Calculated properties

At the DFT (r2SCAN) level, Ag2ZnIn2S5 in C2221 shows a cell volume (Z = 4) of 940.0 Å³.

According to r2SCAN+U, Ni₅Mg₃Bi₁₄As₂O₄₈ in P2, No. 3 has a unit cell volume (72 atoms) of 879.8 Å³.